Calculations on W2Nb (I4/mmm) with PBEsol yield a conventional cell volume (Z = 2) of 97.22 Å³.
With r²SCAN, we obtain for AuAgIr2Hf8 (No. 139) a volume of the conventional unit cell of 470.0 Å³, a number of atoms in the cell of 24 and a volume per atom of 19.59 Å³.
With r²SCAN, we obtain for TiWN (No. 10) a unit cell volume of 72.43 Å³, a number of formula units Z of 2 and a volume per atom of 12.07 Å³.
With HSE06, we obtain for Ca2FeO3 (Immm) (remark: not the ground state) a conventional cell volume (12 atoms) of 149.6 Å³.
With LDA, we obtain for Li2O (No. 224) a conventional cell volume of 67.51 Å³ and a number of atoms in the cell of 6.
Calculations on C16H17NO4S2 (No. 2) with r2SCAN+rVV10 yield a volume of the conventional unit cell (80 atoms) of 741.6 Å³ and a volume per atom of 9.270 Å³.
Calculations on CuSrGe3 (No. 107) with vdW-DF-C09 yield a unit cell volume of 199.5 Å³, a number of atoms in the cell of 10 and a volume per atom of 19.95 Å³.
Calculations on AuAsP2S7 (No. 5) with SevenNet-l3i5+D3(BJ) (machine-learned potential) yield a cell volume V (22 atoms) of 492.0 Å³.
With MACE-MPA-0 (machine-learned potential), we obtain for LaPtPO (P4/nmm) (remark: doubtful: it relaxed to a cell whose proportions differ from the given one's by over 8%) a cell volume of 142.4 Å³, a number of atoms in the cell of 8 and a volume per atom of 17.80 Å³.
With PBEsol, we obtain for Ga8Ni3CoSc4 (No. 8) a unit cell volume of 481.2 Å³ and a number of atoms in the cell of 32.
Calculations on Li2Ca2(CO3)3 (P1) with r²SCAN yield a unit-cell volume of 180.2 Å³ and a number of atoms in the cell of 16.
With PET-OMAD-S (machine-learned potential), we obtain for Re2TiTa (No. 10) a cell volume V (4 atoms) of 61.42 Å³ and a volume per atom of 15.35 Å³.